Within r2SCAN, a rhombohedral C2 Ce1 Pa1(10-14) slab (space group #166) (remark: on (10−14), next to Ce and Pa, at a higher saddle than the lowest, with the bond at 1.18 Å) is found to have a DFT-r2SCAN transition-state energy for bond cleavage in N2 of -0.06 eV.